Crystal	Space group	Case	Functional	Result
La1 Mg2 P3 Zn1	P63/mmc	-	r2SCAN meta-GGA	theoretical energy gap 0.80 eV
Sr2PdPt3Ge4	P-4m2	-	r2SCAN meta-GGA	color coordinate L* 83; a* 0.00; b* value 16; CIE 1976 a,b chroma 16
RbFe2I8	C2/m	-	r2SCAN+U+rVV10	E above hull 150 meV atom⁻¹; calculated density 3.89 g/cm^3; ΔE_f with SOC -0.408 eV/atom
BaLaAuTeSe2	Cmcm	N on Te's site	DD-RSH-CAM	charge-state transition level (0/-1) referenced to the VBM 0.03 eV; charge-state transition level (0/-1) under the CBM 1.90 eV
C12H36AgBiI12N4	P-1	-	r2SCAN + SOC	SOC-induced valence-band spin splitting 0.00 meV; spin-splitting parameter α of the valence band 0.00 eV Å; conduction-band spin splitting 0.00 meV; coefficient α of the linear-in-k spin splitting in the conduction band 0.00 eV Å
(100) Cd1 F6 K2 Na1 surface	I4/m	slab thickness = 12.0 Å	r2SCAN+SOC	work function φ 8.04 eV
Mo1 Ni6 Sc1	Pmm2	-	r2SCAN meta-GGA	occupation n_3d per Sc atom 2.1; occupied Sc 3d band centre relative to E_F -2.59 eV; occupation n_4d per Mo atom 5.4; occupied Mo 4d band centre relative to E_F -3.22 eV; occupation n_3d per Ni atom 8.8; occupied Ni 3d band centre relative to E_F -2.07 eV
In3 Se4	R-3m	-	r2SCAN+rVV10	Re ε_r at 633 nm wavelength 6.0; dielectric loss factor ε″ at 633 nm wavelength 2.9